Simulation summary

compound  space group  method  theoretical band gap E<sub>g</sub> [eV]
Nb<sub>3</sub>Br<sub>7</sub>Cl  P3m1  HSE06 hybrid DFT  1.18